We ran r2SCAN with HSE06 band edges on F at the Se position in Ag2MgSiSe3S [Cm] (Wyckoff site 4b, x = 0.11, y = 0.23, z = 0.71) and found that its zero-phonon line (ZPL) for hole capture at q = -1 is 1.20 eV, its dFC (hole capture, initial charge state -1) is 0.69 eV, its avg. phonon energy (h⁺ capture at q = -1) is 15 meV, its lower limit of the Huang-Rhys parameter for hole capture at q = -1 is 45.2, its classical energy barrier for hole capture by multiphonon emission at charge -1 is 0.09 eV and its peak emission energy Eem for hole capture at charge -1 (if radiative) is 0.51 eV. When Ta0.65Al0.35Ox glass is calculated with r2SCAN+rVV10 (remark: a learned potential made the glass), the harmonic specific heat at 100 K is 0.140 kJ/(kg K), the harmonic specific heat at 150 K is 0.211 kJ/(kg K), the harmonic specific heat at 200 K is 0.268 kJ/(kg K), the harmonic specific heat at 250 K is 0.312 kJ/(kg K), the harmonic specific heat at room temperature is 0.346 kJ/(kg K) and the harmonic specific heat at 400 K is 0.392 kJ/(kg K). We ran r²SCAN on VMo [Cmmm] and found that its B0 is 234 GPa. When CoSbP [P21/c] is calculated with r²SCAN, the mean atomic volume is 16.3 Å³ per atom. When amorphous Si51C21N15H13 at 2.253 g/cm³ is calculated with r2SCAN+rVV10 (remark: a learned potential made the glass), the harmonic specific heat at 500 K is 1.02 kJ/(kg K) and the harmonic specific heat at 600 K is 1.09 kJ/(kg K). When MgIn2GeN4 [Pmn21] is calculated with HSE, the calculated band gap Eg is 2.18 eV. When AgCuSc2Se4 (silver copper scandium selenide) [I-42m] (uniaxial strain ε = -0.75% along [001]) is calculated with GGA-PBEsol (remark: without LO-TO splitting), the top zone-centre optical mode is 272 1/cm. When C11H10O2 [P-1] is calculated with r2SCAN+rVV10, the E_above_hull is 159 meV atom⁻¹, the cohesive energy is 5.15 eV per atom and the density is 1.40 g cm⁻³. We ran r²SCAN on the (001) surface of LaZn2Al [Cmcm] (ending in Zn over Zn) and found that its E_vac − EF is 4.01 eV. We ran r²SCAN on TiPtCuIn intermetallic [F-43m] and found that its calculated band gap Eg is 0.00 eV. We ran r²SCAN on Ga substituting for Ge or Si at the Ti5Si3(0001)/Si0.5Ge0.5(111) interface (1.88×10¹⁴ cm⁻²) (remark: another sort of site lies lower; an idealized interface; this method failed its lab check) and found that its ΔΦBn (doped − undoped) is 0.07 eV. When B4C [Cm] is calculated with r²SCAN, the phonon thermal conductivity κph in the direction where it is highest, from the Boltzmann equation with r2SCAN at room temperature is 167.76 W/mK and the κL(isotopically pure)/κL(natural) − 1 (r2SCAN, 300 K) is 13.8 %. When C12H16CaCl2N4O4 [C2/c] is calculated with r2SCAN+rVV10, the me* along c is 7.1 mₑ and the electron effective mass me* along the b direction is 18 mₑ. When Fe2Sn(PO4)3 [R-3c] is calculated with r2SCAN+U, the separation of the two highest valence bands in the VBM spin channel is 1.75 eV. When La2HfO5 [Cmcm] (at 600 K) is calculated with r²SCAN, the lattice thermal conductivity along the a axis is 3.1 W/mK, the lattice contribution to the b-axis thermal conductivity is 2.1 W/mK and the lattice thermal conductivity along [001] is 3.3 W/mK. When O'-form phosphorus pentoxide (600 K) is calculated with r2SCAN+rVV10, the median heat-carrier MFP is 6.1 nm, the median group speed of heat-conducting phonon modes is 3.4 km s⁻¹ and the median relaxation time τ of the heat carriers is 2.0 ps. When Ti2GeN [P6_3/mmc] is calculated with r²SCAN, the Ti 3d orbital occupancy per atom is 2.8, the EF-referenced center of mass of the occupied Ti 3d partial DOS is -2.91 eV, the Ge 4s orbital occupancy per atom is 1.5, the EF-referenced center of mass of the occupied Ge 4s partial DOS is -9.13 eV, the Ge 4p orbital occupancy per atom is 2.9 and the EF-referenced center of mass of the occupied Ge 4p partial DOS is -3.69 eV. We ran r2SCAN+U on CoSn2O5 (cobalt tin oxide) [Cmcm] and found that its mean-field transition temperature TMF is 44 K, its Curie–Weiss temperature is -42 K, its bandwidth of spin-wave excitations is 7.8 meV and its spin-wave velocity along the fastest direction is 3.8 km s⁻¹. We ran r²SCAN on Cu4Zn [I4/m] and found that its reflectivity (450 nm) is 54 %, its reflectivity (550 nm) is 71 %, its reflectivity (633 nm) is 92 % and its reflectivity (650 nm) is 94 %. We ran r2SCAN+rVV10 and r2SCAN on ZnInAsTe [R3m] and found that its frequency of the strongest IR mode is 223 1/cm, its integrated intensity of the strongest infrared absorption band is 280 km/mol, its infrared intensity sum is 680 km/mol and its highest LO frequency of the IR-active modes is 244 1/cm. We ran GGA-PBEsol on K6OSe2 [P-3m1] and found that its mean atomic volume is 28.0 Å³ per atom. We ran r2SCAN+U on Cs2CeTa2O7 (cesium cerium tantalum oxide) [C2/m] and found that its absolute local spin moment on Ce including SOC is 1.10 Bohr magnetons and its net μ_spin (SOC) is 1.21 μB per formula unit. When ordered V2In0.5Al0.5 [P4/mmm] is calculated with r²SCAN, the maximum local spin magnetic moment μ_spin within a sphere is 1.27 Bohr magnetons. When Pb substituting for In in Ni3AuInBi [P3m1] (1 in 6) is calculated with r2SCAN-L, the DOS within ~0.4 eV of EF is 0.557 states/eV per atom. When SrMg2Al2N4 (strontium magnesium aluminum nitride) [Cm] is calculated with r²SCAN (remark: signs depend on the cell's orientation), the 62 component of the linear electro-optic tensor r is 2.00 pm/V, the 21 component of the linear electro-optic tensor r is 1.27 pm/V, the 11 component of the linear electro-optic tensor r is -1.16 pm/V, the 31 component of the linear electro-optic tensor r is -0.98 pm/V, the 53 component of the linear electro-optic tensor r is -0.75 pm/V and the 51 component of the linear electro-optic tensor r is 0.71 pm/V. We ran DFT-LDA on Au6InSn intermetallic [P-6m2] (remark: doubtful: it includes the strain energy of another functional's geometry) and found that its formation energy from the elements is -0.09 eV per atom. When Ca2NiPdN [P4/mmm] is calculated with r²SCAN, the magnitude of CQ(Ni) is 12.2 MHz, the highest Ni NQR frequency is 6.11 MHz, the EFG tensor eigenvalue Vzz for N is -1.94 ×10²¹ V/m², the N quadrupolar asymmetry parameter ηQ is 0.00, the magnitude of CQ(N) is 0.960 MHz and the highest N NQR frequency is 0.720 MHz. When Sr3Ni2O6 (strontium nickel oxide) [R-3c] is calculated with r2SCAN+U, the O local moment is 0.05 Bohr magnetons. When Cmcm ScGe(001) on Fm-3m RbI(100) is calculated with r2SCAN+rVV10 with HSE06 band edges (remark: this method failed a lab check: a barrier's change between two metals on one substrate), the electron injection barrier is 1.11 eV and the hole injection barrier is 3.49 eV. When BaIrInSn intermetallic [R3m] is calculated with r²SCAN, the DOS at EF with SOC is 0.58 per eV per atom. We ran r²SCAN on Ag3Zn4 intermetallic [Immm] and found that its Ag 4d orbital occupancy per atom is 9.9, its EF-referenced center of mass of the occupied Ag 4d partial DOS is -5.49 eV, its Zn 3d orbital occupancy per atom is 10 and its EF-referenced center of mass of the occupied Zn 3d partial DOS is -7.91 eV. We ran r2SCAN+rVV10 on Sr(HSeO3)2 [P-1] and found that its nearest-neighbour bond length d(H–O) is 0.99 angstrom, its nearest-neighbour bond length d(Se–O) is 1.66 angstrom and its nearest-neighbour bond length d(Sr–O) is 2.52 angstrom.